r2SCAN run on orthorhombic Ru₅V (#65) finished: lowest optical phonon at the zone centre (negative if imaginary) = 128.5 cm⁻¹
rVV10 run on Pt2Se2ClF3 (P1) finished: lowest optical phonon at the zone centre (negative if imaginary) = 74.18 cm⁻¹
HSE06+D3 run on monoclinic PtHgCl₆ (#12), +3% uniaxial strain along [001] finished: lowest optical phonon at the zone centre (negative if imaginary) = 21.53 cm⁻¹
PBEsol run on monoclinic Ta₂NbHfC₄ (#10) finished: lowest optical phonon at the zone centre (negative if imaginary) = 97.00 cm⁻¹, electron-phonon coupling constant λ = 0.617, electrons' mean free path at 300 K = 5.390 nm
PBEsol run on tetragonal NiCu₅Pt₂ (#139), +2% biaxial strain in the (100) plane finished: lowest optical phonon at the zone centre (negative if imaginary) = 56.46 cm⁻¹
r2SCAN run on monoclinic NiCo₂Ru₂ (#10), -2% biaxial strain in the (001) plane finished: lowest optical phonon at the zone centre (negative if imaginary) = 82.71 cm⁻¹
r2SCAN run on rhombohedral CdCN₂ (#166), +1.5% biaxial strain in the (11-20) plane finished: lowest optical phonon at the zone centre (negative if imaginary) = 172.8 cm⁻¹, mean lattice thermal conductivity at 300 K = 6.391 W/(m K), lattice thermal conductivity across the c axis at 300 K = 5.104 W/(m K), lattice thermal conductivity along the c axis at 300 K = 8.964 W/(m K), mean lattice thermal conductivity at 300 K with a single isotope of each element = 6.441 W/(m K)
HSE06 run on monoclinic ZrLi₂KCsTe₄ (#3) finished: lowest optical phonon at the zone centre (negative if imaginary) = 23.50 cm⁻¹
r²SCAN+rVV10 run on 1T-TaSe₂ finished: lowest optical phonon at the zone centre (negative if imaginary) = 153.4 cm⁻¹
PBEsol run on orthorhombic ordered SiZr₀.₅Ti₀.₅O₄ (#44) finished: lowest optical phonon at the zone centre (negative if imaginary) = -217.2 cm⁻¹
PBEsol run on tetragonal NbTi₄HfN₆ (#123) finished: lowest optical phonon at the zone centre (negative if imaginary) = 92.96 cm⁻¹
PET-OMat-S+D3(BJ) (machine-learned potential) run on monoclinic SnF₄ (#15), at 1 GPa finished: lowest optical phonon at the zone centre (negative if imaginary) = 110.9 cm⁻¹
MACE-MPA-0 (machine-learned potential) run on tetragonal TiHfSi (#139) finished: lowest optical phonon at the zone centre (negative if imaginary) = 103.9 cm⁻¹
PBEsol run on TiTa2W3N6 (P3m1) finished: lowest optical phonon at the zone centre (negative if imaginary) = 59.45 cm⁻¹
SevenNet-l3i5 (machine-learned potential) run on monoclinic Zn₂Cd₄Se₃STe₂ (#5) finished: lowest optical phonon at the zone centre (negative if imaginary) = 34.30 cm⁻¹
vdW-DF2 run on trigonal SnB₂O₃F₂ (#157) finished: lowest optical phonon at the zone centre (negative if imaginary) = 103.5 cm⁻¹